DFT results

r2SCAN predicts that K2NiP2 (Cmcm, #63) has a volume of the conventional unit cell (20 atoms) of 488.0 Å³.